First-principles data

According to r2SCAN+rVV10, Zn₃In₃GaAs₄Te₃ (R3) has a cell volume (hexagonal axes, Z = 3) of 1142 Å³. According to optB88-vdW, Zr₄Rh₄Bi₃Sb (P4̄3m) has a volume of the conventional unit cell (12 atoms) of 263.7 Å³. According to PET-OMat-S (machine-learned potential), ErReNi4 (F-43m) has a unit-cell volume of 323.6 Å³ and a number of formula units Z of 4. At the r2SCAN+rVV10 level, La₂MgPtSe₅ (Pmc2₁) shows a cell volume (Z = 4) of 902.5 Å³ and a volume per atom of 25.07 Å³. According to PET-MAD-S 1.6 (machine-learned potential), MgCdTe₂ (P4̄m2) has a unit cell volume of 137.6 Å³ and a number of atoms in the cell of 4. According to PET-OMat-S (machine-learned potential), InCrO3 (R3c) has a unit cell volume (hexagonal axes) of 346.4 Å³ and a number of formula units Z of 6. At the PET-MAD-S 1.6 (machine-learned potential) level, Ga6P3SbAs2 (Cm) shows a unit cell volume (Z = 2) of 538.0 Å³. According to r2SCAN+rVV10, Si₂N₃H (Cmc2₁) has a cell volume of 237.1 Å³ and a number of formula units Z of 4. At the vdW-DF-cx level, OsOBr₂ (Immm) shows a unit cell volume (Z = 2) of 161.3 Å³. At the DFT (r2SCAN) level, Ge₅SSe₂Te₂ (R3m) shows a unit-cell volume (hexagonal axes) of 745.7 Å³ and a number of formula units Z of 3. At the DFT (r2SCAN) level, Ba₅Nb₂O₉(O₂) (Cmcm) shows a volume of the conventional unit cell of 1163 Å³ and a number of formula units Z of 4. According to LAK, Mg₂Cd₂SeTe₃ (Pm) has a conventional cell volume of 272.1 Å³, a number of formula units Z of 1 and a volume per atom of 34.01 Å³.